crystal & space group & functional & result \\
\hline
intermetallic LaMgPd$_{2}$Ga & I$\bar{4}$m2 & r2SCAN meta-GGA & cell volume 204.5 Å³; number of formula units Z 2 \\
CaGdAgS3 & C2/m & r²SCAN+rVV10 & cell volume 529.4 Å³; number of formula units Z 4 \\
Zn$_{5}$S$_{4}$Se & I$\bar{4}$m2 & DFT (PBEsol) & cell volume 395.5 Å³; number of formula units Z 2; volume per atom 19.78 Å³ \\
BiTe$_{3}$ (bismuth telluride) & R3m & PET-OMat-S (machine-learned potential) & cell volume (hexagonal axes) 398.1 Å³; number of formula units Z 3 \\
intermetallic Fe$_{5}$Pd & P2/m & r2SCAN meta-GGA & cell volume 75.09 Å³; number of formula units Z 1 \\
Bi2WTe5 & R-3m & r²SCAN+rVV10 & cell volume (hexagonal axes, 24 atoms) 766.6 Å³ \\
FeSi-type PtAl & - & DFT (PBE) & cell volume (Z = 4) 119.1 Å³ \\
V$_{3}$NO$_{7}$ & R3m & PBE+U & cell volume (hexagonal axes) 422.7 Å³; number of atoms in the cell 33 \\